First-principles data

Formula  Symmetry  Functional  Result
WMoSi₂ (tungsten molybdenum silicide)  P4mm  r²SCAN  volume of the unit cell 55.81 Å³; number of formula units Z 1; volume per atom 13.95 Å³
La₆Mn₄P₄O₇  Pccm  r²SCAN  volume of the unit cell 774.5 Å³; number of formula units Z 2
intermetallic Ta₂MnAu₉  P4/mmm  PET-OMat-S (machine-learned potential)  volume of the unit cell 215.0 Å³; number of atoms in the cell 12
RbZn₄SbTe₃O₁₆  P2/m  r²SCAN  volume of the unit cell 675.5 Å³; number of atoms in the cell 50